With r2SCAN, we obtain for YTi2N3 (space group I4/mmm) (at 4.5 GPa) a volume per atom of 11.1 A^3/atom. Calculations on Nb on the Cu site (NbCu) in Cu<sub>2</sub>GeTeS<sub>2</sub> (space group Imm2) with the study of a defect (r²SCAN, along one configuration coordinate) yield a FWHM of the defect emission band at 300 K of 0.20 eV and a Huang–Rhys parameter S of the defect center of 5.9. Calculations on scandium nickel silicide (Sc<sub>5</sub>Ni<sub>4</sub>Si<sub>6</sub>) (space group Immm) with r2SCAN yield a Bader partial charge averaged over Sc sites of 1.54 e, a Bader partial charge averaged over Ni sites of -0.70 e and a Bader partial charge averaged over Si sites of -0.82 e. With HISS, we obtain for the Co-Ni-Au-Ga compound CoNi<sub>2</sub>Au<sub>6</sub>Ga<sub>6</sub> (space group R3) a theoretical band gap of 0.00 eV. With r²SCAN+rVV10, we obtain for MnThTe3 (space group Cmcm) a maximum integrated spin magnetization within an atomic sphere of 4.35 Bohr magnetons and a ΔE (lowest non-altermagnetic order minus lowest altermagnetic order) of -2.0 meV per magnetic atom. Calculations on the Ca-Pt-Zn compound CaPt<sub>2</sub>Zn (space group R-3m) with r2SCAN yield an unscreened Drude ħω_p of 3.50 eV, a lowest bare plasma energy over all polarisations of 3.19 eV, a lowest plasmon frequency of 12.33 eV, a plasmonic quality factor −ε<sub>1</sub>/ε<sub>2</sub> at 633 nm of 0.03, a solar absorptivity of the opaque material of 39 % and a luminous transmittance of a 10 nm thick film of 25 %. With r2SCAN, we obtain for Nb4CoNi (space group P4/mcc) an absolute value of the nuclear quadrupole coupling constant of cobalt of 7.59 MHz, a highest pure quadrupole resonance frequency of cobalt of 1.63 MHz, a Ni-site V<sub>zz</sub> of 2.39 ×10²¹ V/m², an electric field gradient asymmetry η at the nickel nucleus of 0.00, an absolute value of the nuclear quadrupole coupling constant of nickel of 9.35 MHz and a highest pure quadrupole resonance frequency of nickel of 4.67 MHz. With r2SCAN, we obtain for the Ba-Pd-Zn compound Ba<sub>3</sub>Pd<sub>3</sub>Zn<sub>2</sub> (space group Cmcm) a plasma frequency of 2.39 eV, a Fermi-surface rms average of v<sub>F</sub> of 3.71 ×10⁵ m/s, a bulk resistivity × electron mean free path of 33.5 ×10⁻¹⁶ Ω m², a lowest plasma frequency ω<sub>p</sub> of 1.96 eV, a highest plasma frequency ω<sub>p</sub> in any direction of 2.79 eV and a product of resistivity and electron mean free path along the most favourable axis of 25.5 ×10⁻¹⁶ Ω m².